strontiofluorite (SrF2), -3.6% biaxial strain in the (001) plane, other dimensions held / PBE / energy relative to the unstrained cell 22.98 meV/atom / mean in-plane stress, positive in tension -6.496 GPa
zinc-blende AlP (F-43m), +1.2% shear strain between [110] and [001] / MACE-MPA-0 (machine-learned potential) / energy relative to the unstrained cell 0.586 meV/atom / shear stress 0.757 GPa
B7N4P3 (R3m), +1.5% biaxial strain in the (0001) plane, other dimensions held / PET-MAD-S 1.6 (machine-learned potential) / energy relative to the unstrained cell 6.245 meV/atom / mean in-plane stress, positive in tension 7.750 GPa
O3-NaScO2, +1% biaxial strain in the (0001) plane / PW91 / energy relative to the unstrained cell 2.097 meV/atom / mean in-plane stress, positive in tension 3.017 GPa
C (Fd-3m, No. 227), +0.8% uniaxial strain along [001] / PET-OMat-S (machine-learned potential) / energy relative to the unstrained cell 1.160 meV/atom / uniaxial stress, positive in tension 7.938 GPa
wurtzite InN (P6_3mc, No. 186), +2.4% biaxial strain in the (0001) plane / PET-OMat-S (machine-learned potential) / energy relative to the unstrained cell 12.68 meV/atom / mean in-plane stress, positive in tension 5.206 GPa
InAlO3 (R3m), -2.4% biaxial strain in the (0001) plane / PW91 / energy relative to the unstrained cell 14.32 meV/atom / mean in-plane stress, positive in tension -8.704 GPa
BN (F-43m, No. 216), +1% biaxial strain in the (111) plane / PET-OMat-S (machine-learned potential) / energy relative to the unstrained cell 3.577 meV/atom / mean in-plane stress, positive in tension 9.514 GPa
sphalerite-type CdTe, -1.5% biaxial strain in the (110) plane / PET-OMAD-S (machine-learned potential) / energy relative to the unstrained cell 3.060 meV/atom / mean in-plane stress, positive in tension -0.963 GPa
Ti2Pt2GeSi (P-4m2), +4.5% shear strain between [001] and [110] / PBEsol / energy relative to the unstrained cell 9.716 meV/atom / shear stress 4.084 GPa
TaNbN2 (P-62m), +3% shear strain between [1-100] and [0001] / SevenNet-0 (machine-learned potential) / energy relative to the unstrained cell 4.496 meV/atom / shear stress 4.336 GPa
ordered Sc0.5Al0.5N (P3m1, No. 156), +3.6% uniaxial strain along [11-20] / vdW-DF2 / energy relative to the unstrained cell 8.740 meV/atom / uniaxial stress, positive in tension 5.720 GPa
MgZnO2 (P4/mmm), +1.5% shear strain between [001] and [100] / rigid-ion Morse (force field) / energy relative to the unstrained cell 0.743 meV/atom / shear stress 1.709 GPa
fluorite-type PtAl2 (Fm-3m, No. 225), +2.4% biaxial strain in the (110) plane / SevenNet-l3i5 (machine-learned potential) / energy relative to the unstrained cell 3.216 meV/atom / mean in-plane stress, positive in tension 1.054 GPa
NaCl-type ScAs, +1.2% biaxial strain in the (001) plane / MACE-MPA-0 (machine-learned potential) / energy relative to the unstrained cell 3.608 meV/atom / mean in-plane stress, positive in tension 2.251 GPa
CaC2-type YC2, -2% uniaxial strain along [001] / PET-OMat-S (machine-learned potential) / energy relative to the unstrained cell 8.029 meV/atom / uniaxial stress, positive in tension -9.840 GPa